First-principles data

According to r²SCAN, Li3 Np2 S6 U1 (space group C2/m) has an energy above hull of 42 meV/atom, a cohesive energy of 4.89 eV/atom, a density of 5.90 g/cm³ and a formation energy with spin-orbit coupling of -1.785 eV/atom.

According to r²SCAN+rVV10, F1 Li1 O3 S1 (space group C2/m) has a gap slope with pressure of 125 meV/GPa, a calculated gap slope with log volume of -2.24 eV, a calculated least direct gap slope with log volume of -2.24 eV and a hydrostatic bulk modulus of 17.9 GPa.